Calculated properties

Compound & Space group & Method & Result \\
\hline
K₄Ni₈Ga & C2/m & DFT (PBE) & cell volume (Z = 4) 987.5 Å³ \\
Au2AgIn2Sn & P-4m2 & BEEF-vdW & unit cell volume (6 atoms) 151.3 Å³ \\
CsTbTeCl₂ & Pnma & HSEsol & unit-cell volume (Z = 4) 683.0 Å³ \\
BeS & P-3m1 & rev-vdW-DF2 & volume of the unit cell 62.64 Å³; number of formula units Z 2 \\
Li₂CeMoN₄ & I-42m & r2SCAN meta-GGA & cell volume V 189.1 Å³; number of formula units Z 2; volume per atom 11.82 Å³ \\
CuCdCl4 & C2/c & r2SCAN+rVV10 & cell volume V (24 atoms) 545.5 Å³ \\
ScPtBi & F-43m & DFT (PBEsol) & unit-cell volume 268.2 Å³; number of formula units Z 4 \\
RbSn2F3 & P-3m1 & r2SCAN+rVV10 & cell volume 121.4 Å³; number of atoms in the cell 6; volume per atom 20.24 Å³ \\
LaIn₂ScO₆ & R3 & optB88-vdW & cell volume V (hexagonal axes, 30 atoms) 414.1 Å³ \\
NaLi₂YAs₂ & P-3m1 & HSE06 hybrid DFT & volume of the unit cell 114.1 Å³; number of atoms in the cell 6 \\
Zn₄SnSiGe₂N₈ & P1 & PET-OMat-S (machine-learned potential) & conventional cell volume 191.2 Å³; number of formula units Z 1 \\
Mn2C & Pnnm & r2SCAN meta-GGA & cell volume 63.41 Å³; number of atoms in the cell 6 \\
Sc₂TaNbO₈ & Pnc2 & MACE-MPA-0 (machine-learned potential) & unit-cell volume (24 atoms) 285.3 Å³ \\
AgSnGaF₆ & P312 & r2SCAN meta-GGA & unit cell volume (Z = 1) 135.9 Å³ \\
NaNi(SO₄)₂ & P-3 & r2SCAN+U & volume of the conventional unit cell (12 atoms) 141.1 Å³; volume per atom 11.76 Å³ \\
Ti₂Au₂C & R-3m & r2SCAN meta-GGA & cell volume (hexagonal axes) 220.4 Å³; number of formula units Z 3 \\
WC-type molybdenum mononitride & - & DFT (PBEsol) & volume of the unit cell (Z = 1) 19.76 Å³; volume per atom 9.882 Å³ \\
RaBaS₂ & R-3m & r2SCAN meta-GGA & cell volume (hexagonal axes, Z = 3) 416.6 Å³ \\
Zr₃TiCo₄ & Im-3m & r2SCAN meta-GGA & cell volume 252.0 Å³; number of formula units Z 2 \\
ScPd2ZnGa2 & P-3m1 & PET-OMat-S (machine-learned potential) & volume of the conventional unit cell 98.35 Å³; number of formula units Z 1 \\
zirconium titanate & I4₁/a & DFT (PBE) & unit cell volume 265.5 Å³; number of atoms in the cell 24 \\
SrThCl6 & R-3 & DFT (PBEsol) & volume of the unit cell (hexagonal axes, 24 atoms) 770.9 Å³ \\
WCu & P4/mmm & DFT (PBEsol) & cell volume (2 atoms) 27.19 Å³; volume per atom 13.59 Å³ \\
CsRbOsO4 & I-4 & r2SCAN meta-GGA & unit cell volume 376.2 Å³; number of atoms in the cell 14; volume per atom 26.87 Å³ \\